Calculated properties

Formula, Symmetry, System, experiment, Theory, Remark, Result
a-Ta28.57O71.43, -, "Sb_Ta, average over sites", -, HSE06, this method failed its lab check; a learned potential made the glass, transition level above valence band (+1/0) 0.83 eV; transition level below conduction band (+1/0) 4.05 eV; transition level above valence band (0/-1) 3.82 eV; transition level below conduction band (0/-1) 1.07 eV; transition level above valence band (-1/-2) 2.53 eV; transition level below conduction band (-1/-2) 2.35 eV
ZnHgMg2S4, I-42m, Li_Zn, -, HSE06, -, transition level above valence band (+1/-1) 0.85 eV; transition level below conduction band (+1/-1) 1.94 eV
Ba4In2Te2Se5, P4/mbm, N on Te's site, -, HSE06, -, transition level above valence band (+1/0) 0.35 eV; transition level below conduction band (+1/0) 2.32 eV; transition level above valence band (0/-1) 1.30 eV; transition level below conduction band (0/-1) 1.36 eV
low quartz (silicon(IV) oxide), -, (v_O–v_O) defect complex, -, PBE0, at or just beyond a band edge in HSE06, transition level above valence band (-1/-2) 8.31 eV; transition level below conduction band (-1/-2) 0.23 eV
dimagnesium silicide, Fm-3m, Al_Mg, -, r2SCAN with HSE06 band edges, further charges may be stable, transition level above valence band (+1/0) 0.55 eV; transition level below conduction band (+1/0) 0.01 eV
anatase titanium(IV) oxide, -, Ag_i, -, HSE06, further charges may be stable, transition level above valence band (+3/+2) 1.69 eV; transition level below conduction band (+3/+2) 1.98 eV; transition level above valence band (+2/+1) 1.96 eV; transition level below conduction band (+2/+1) 1.71 eV
CsLiCN2, P2/c, Si on N's site, -, r2SCAN with HSE06 band edges, further charges may be stable, transition level above valence band (+3/+2) 1.17 eV; transition level below conduction band (+3/+2) 2.84 eV; transition level above valence band (+2/+1) 1.22 eV; transition level below conduction band (+2/+1) 2.79 eV; transition level above valence band (0/-1) 2.57 eV; transition level below conduction band (0/-1) 1.44 eV
zinc-blende GaP, F-43m, P vacancy, -, r2SCAN with HSE06 band edges, further charges may be stable, transition level above valence band (+1/0) 1.19 eV; transition level below conduction band (+1/0) 1.08 eV; transition level above valence band (0/-1) 1.36 eV; transition level below conduction band (0/-1) 0.91 eV; transition level above valence band (-1/-2) 1.70 eV; transition level below conduction band (-1/-2) 0.57 eV
Al2InAs3, Cc, As_i, -, HSE06, further charges may be stable, transition level above valence band (+3/+2) 0.22 eV; transition level below conduction band (+3/+2) 1.82 eV; transition level above valence band (+2/+1) 0.26 eV; transition level below conduction band (+2/+1) 1.78 eV; transition level above valence band (+1/0) 0.58 eV; transition level below conduction band (+1/0) 1.45 eV
strontium monoaluminate, P21, O_i, -, DD-RSH-CAM, -, transition level above valence band (+1/0) 2.09 eV; transition level below conduction band (+1/0) 6.20 eV; transition level above valence band (0/-1) 4.42 eV; transition level below conduction band (0/-1) 3.88 eV; transition level above valence band (-1/-2) 4.75 eV; transition level below conduction band (-1/-2) 3.54 eV
potassium germanium fluoride, P-3m1, Tb_K, -, HSE06, further charges may be stable; 4f levels left out, transition level above valence band (+2/0) 5.69 eV; transition level below conduction band (+2/0) 3.06 eV
cadmium(II) telluride, -, Ag_Cd, "CdTe (F-43m): defect level above the valence band = 0.1075 eV (for Ag, acceptor, Cd site, photoluminescence), defect level above the valence band = 0.107 eV (for Ag, acceptor, Cd site)", HSE06, -, transition level above valence band (0/-1) 0.16 eV; transition level below conduction band (0/-1) 1.35 eV
Rb2Bi2Se3O9F2, Cm, "Pb_Bi, Wyckoff position 2a (0.71, 0, 0.18)", -, r2SCAN with HSE06 band edges, -, transition level above valence band (+1/0) 0.90 eV; transition level below conduction band (+1/0) 3.63 eV; transition level above valence band (0/-1) 1.09 eV; transition level below conduction band (0/-1) 3.44 eV
C12H6Li2O4, P21/c, "F on O's site, site 4e at 0.1 0.67 0.57", -, HSE06, further charges may be stable, transition level above valence band (+1/0) 1.99 eV; transition level below conduction band (+1/0) 1.27 eV
ZrCa2O4, Pbam, Ca_Zr, -, r2SCAN with HSE06 band edges, further charges may be stable, transition level above valence band (-1/-2) 1.71 eV; transition level below conduction band (-1/-2) 3.75 eV
CaF2, Fm-3m, interstitial H, -, HSE06, -, transition level above valence band (+1/-1) 6.04 eV; transition level below conduction band (+1/-1) 3.41 eV
Ti2O9P2, P-1, "S_O, 2i site at (0.13, 0.78, 0.98)", -, HSE06, -, transition level above valence band (+2/+1) 1.58 eV; transition level below conduction band (+2/+1) 3.21 eV; transition level above valence band (+1/0) 1.75 eV; transition level below conduction band (+1/0) 3.05 eV
AgSnO5P, C2/c, "C_O, 8f lattice site located at 0.18, 0.42, 0.9", -, r2SCAN with HSE06 band edges, -, transition level above valence band (+1/0) 0.94 eV; transition level below conduction band (+1/0) 2.25 eV; transition level above valence band (0/-1) 2.02 eV; transition level below conduction band (0/-1) 1.17 eV; transition level above valence band (-1/-2) 2.94 eV; transition level below conduction band (-1/-2) 0.25 eV
Ag10Si4O13, P-1, "F_O, 2i site at (0.02, 0.79, 0.12)", -, r2SCAN with HSE06 band edges, -, transition level above valence band (+1/0) 1.58 eV; transition level below conduction band (+1/0) 0.05 eV
Hf2N2S, Immm, H_i, -, HSE06, -, transition level above valence band (+1/-1) 2.13 eV; transition level below conduction band (+1/-1) 1.07 eV
gahnite (zinc aluminate), -, v_Zn, -, HSE06, -, transition level above valence band (-1/-2) 1.66 eV; transition level below conduction band (-1/-2) 4.33 eV
Zr7Cu4S16, R3m, "Cl_S, 9b position, fractional coordinates 0.17, 0.83, 0.02", -, r2SCAN with HSE06 band edges, -, transition level above valence band (+1/0) 1.08 eV; transition level below conduction band (+1/0) 0.01 eV
aluminium nitride, -, (Ge_Al–Ca_Al) defect complex, -, HSE06, -, transition level above valence band (+2/+1) 0.10 eV; transition level below conduction band (+2/+1) 5.50 eV; transition level above valence band (+1/0) 0.66 eV; transition level below conduction band (+1/0) 4.94 eV; transition level above valence band (0/-2) 5.14 eV; transition level below conduction band (0/-2) 0.46 eV
strontium lanthanum gallate, I4mm, Mg_La, -, HSE06, further charges may be stable, transition level above valence band (0/-1) 1.30 eV; transition level below conduction band (0/-1) 3.48 eV
lithium orthothioborate, Pnma, S_i, -, r2SCAN with HSE06 band edges, -, transition level above valence band (+2/+1) 0.38 eV; transition level below conduction band (+2/+1) 3.76 eV; transition level above valence band (+1/0) 0.49 eV; transition level below conduction band (+1/0) 3.64 eV; transition level above valence band (0/-2) 2.70 eV; transition level below conduction band (0/-2) 1.44 eV
ErNaS2, R-3m, Er_i, -, HSE06, further charges may be stable; 4f levels left out, transition level above valence band (+2/+1) 2.80 eV; transition level below conduction band (+2/+1) 0.46 eV
2H-tungsten(IV) sulfide, P63/mmc, F_i, -, HSE06, further charges may be stable, transition level above valence band (+1/-1) 0.10 eV; transition level below conduction band (+1/-1) 1.49 eV
aluminium molybdate, Pbcn, "Cl_O, on the 8d position, fractional coordinates 0.17, 0.14, 0.19", -, HSE06, -, transition level above valence band (+1/0) 3.48 eV; transition level below conduction band (+1/0) 1.80 eV
MgZn2Se3, Cc, interstitial Zn, -, r2SCAN with HSE06 band edges, further charges may be stable, transition level above valence band (+2/0) 2.07 eV; transition level below conduction band (+2/0) 0.72 eV
zinc blende cadmium(II) selenide, F-43m, v_Cd, -, r2SCAN+rVV10 with HSE06 band edges, -, transition level above valence band (-1/-2) 0.97 eV; transition level below conduction band (-1/-2) 0.55 eV
AlVO4, P-1, "Al vacancy, site 2i at 0.46 0.38 0.71", -, r2SCAN with HSE06 band edges, further charges may be stable, transition level above valence band (-1/-2) 2.05 eV; transition level below conduction band (-1/-2) 2.67 eV; transition level above valence band (-2/-3) 2.23 eV; transition level below conduction band (-2/-3) 2.49 eV
ScAgBaTe2Se, Cmcm, v_Se, -, r2SCAN+rVV10 with HSE06 band edges, "further charges may be stable; By its imaginary polar vibration the perfect crystal would distort at 0 K, and these numbers are for the undistorted form", transition level above valence band (+2/+1) 0.25 eV; transition level below conduction band (+2/+1) 0.99 eV; transition level above valence band (+1/0) 0.26 eV; transition level below conduction band (+1/0) 0.98 eV